Simulation summary

When Cd2ZnTe2Se (Cmc21) is calculated with r2SCAN+rVV10, the vibrational entropy at 50 K is 51.6 J/(mol K), the vibrational entropy at 100 K is 116.4 J/(mol K), the vibrational entropy at 200 K is 206.4 J/(mol K), the vibrational entropy at 298 K is 263.4 J/(mol K), the vibrational entropy at 600 K is 366.0 J/(mol K) and the vibrational entropy at 1000 K is 442.2 J/(mol K). We ran r2SCAN on Cu2InGaO4 (P-3m1) and found that its vibrational entropy at 50 K is 17.6 J/(mol K), its vibrational entropy at 100 K is 55.2 J/(mol K), its vibrational entropy at 200 K is 125.6 J/(mol K), its vibrational entropy at 298 K is 183.2 J/(mol K), its vibrational entropy at 600 K is 304.8 J/(mol K) and its vibrational entropy at 1000 K is 403.2 J/(mol K). We ran r2SCAN on BaTi4S8 (R-3m) and found that its E_hull is 0.0 meV atom⁻¹, its E_coh is 5.16 eV/atom, its N(EF) is 0.46 per eV per atom, its band-structure Sommerfeld coefficient γ_band is 14.2 mJ/(mol K²) and its density is 3.10 g/cc. When CuCl3 (C2/m) (-3.6% axial strain in the [001] direction) is calculated with PBEsol+DMFT, the coefficient of the T-linear term in the electronic heat capacity is 13.644 mJ/(mol K²). When AcPO (Cmcm) is calculated with r2SCAN, the E_hull is 33 meV atom⁻¹, the E_coh is 5.76 eV/atom, the N(EF) is 0.19 per eV per atom, the band-structure Sommerfeld coefficient γ_band is 1.38 mJ/(mol K²), the density is 7.26 g/cc and the ΔHf (incl. SOC) is -2.505 eV/atom. When Tb5SnTe5 (C2/m) is calculated with r2SCAN+rVV10, harmonic, at constant volume, the harmonic heat capacity at 298 K by r2SCAN is 268 J/(mol K). We ran r2SCAN+rVV10 on Y8ZnTe4S3 (R-3m) and found that its E_hull is 34 meV atom⁻¹, its E_coh is 5.18 eV/atom, its N(EF) is 0.55 per eV per atom, its band-structure Sommerfeld coefficient γ_band is 20.8 mJ/(mol K²), its density is 5.66 g/cc and its ΔHf (incl. SOC) is -1.698 eV/atom. We ran a learned potential, harmonic, on a structure that the potential relaxed and DFT didn't on Ba6Sc2Al4O15 (Cc) and found that its MLIP ratio of the top to the bottom of the first phonon gap (1 if gapless) is 1.12, its EZP (ML potential) is 62.7 meV atom⁻¹ and its vibrational contribution to the entropy at T = 298 K (ML potential) is 594 J/(mol K). When oP10-FeB4 is calculated with PBEsol, the αV/3 (300 K) is 5.594 ppm/K, the macroscopic Grüneisen parameter at room temperature is 1.361, the heat capacity Cp at room temperature is 74.65 J/(mol K) and the absolute entropy at 298.15 K is 48.355 J/(mol K). When a-(ZnO)0.684(GeO2)0.263(Ga2O3)0.053 is calculated with r2SCAN+rVV10 (remark: a learned potential made the glass), the phonon entropy Sph (T = 300 K) is 2.61 k_B per atom and the zero-point vibrational energy (ZPVE) is 65.7 meV atom⁻¹. When SrAgAu4 (F-43m) is calculated with r2SCAN, the E_hull is 21 meV atom⁻¹, the E_coh is 3.50 eV/atom, the N(EF) is 0.32 per eV per atom, the band-structure Sommerfeld coefficient γ_band is 4.50 mJ/(mol K²), the density is 13.21 g/cc and the ΔHf (incl. SOC) is -0.444 eV/atom. When BaZn(SeO4)2 (R-3) is calculated with r2SCAN, the molar heat capacity at constant volume at 50 K is 54 J/(mol K), the molar heat capacity at constant volume at 100 K is 115 J/(mol K), the molar heat capacity at constant volume at 200 K is 185 J/(mol K), the molar heat capacity at constant volume at 298 K is 223 J/(mol K), the molar heat capacity at constant volume at 600 K is 272 J/(mol K) and the molar heat capacity at constant volume at 1000 K is 289 J/(mol K).